Calculated properties

Calculations on Tl2HgBr2Cl2 [C2/m, No. 12] with hybrid DFT (HSE06) yield a theoretical energy band gap of 2.53 eV.